formula & symmetry & case & measured & theory & remark & room-temperature resistivity [micro-ohm cm] \\
\hline
Ru$_4$Zn$_2$AlGe & P4/mmm & - & - & PBEsol & - & 13.4 \\
Ti2AlN & R3m & - & Ti2AlN (MAX phase, P63/mmc): resistivity = 25 μΩ cm (300 K, residual resistivity ratio 8.5) & r2SCAN & - & 18.2 \\
ScCuSn & P6$_3$mc & constrained to the ScPtSn lattice & - & PBEsol & doubtful & 20.4 \\
Zr$_3$C & R$\bar{3}$c & - & - & PBEsol & - & 78.0 \\
Co2Pd2AsP & P4mm & - & - & r2SCAN & - & 27.0 \\
MoSi2-type Zr$_2$Pd & - & - & - & r2SCAN & - & 21.0 \\
A15 V$_3$Sb & - & - & - & PBEsol + SOC & - & 95.0 \\
Ta$_2$Co & I4/mcm & - & - & r2SCAN & - & 48.0 \\
Zr$_4$N$_5$ & C2/m & - & - & r2SCAN & - & 88.0 \\
V6C5 & P3112 & - & - & PBEsol & - & 56.0 \\
nickel triphosphide & Im$\bar{3}$ & - & - & r2SCAN & - & 66.0 \\
MgAg$_2$Cd & Fm$\bar{3}$m & - & - & r2SCAN & - & 4.5 \\
Ta$_3$MoAsP$_3$ & Amm2 & - & - & PBEsol & - & 24.1 \\
Y2Co2NiB6 & Cmmm & - & - & r2SCAN & - & 25.2 \\
HfTa3C4 & Pm-3m & - & - & r2SCAN & - & 20.0 \\
tetragonal YC2 & I4/mmm & - & resistivity = 89 μΩ cm (tetragonal) & r2SCAN & - & 14.0 \\